{"compound": "tetragonal LiLa2Rh4As3", "space_group": "P-4m2", "method": "HSE06", "calculated band-gap energy [eV]": 0.00}
{"compound": "tetragonal HgMn(SCN)4", "space_group": "I-4", "method": "r2SCAN", "EFG Vzz (Mn) [×10²¹ V/m²]": 1.96, "Mn quadrupolar asymmetry parameter ηQ": 0.00, "magnitude of the Mn quadrupole coupling constant [MHz]": 15.6, "highest Mn NQR frequency [MHz]": 4.68, "C quadrupolar asymmetry parameter ηQ": 0.01}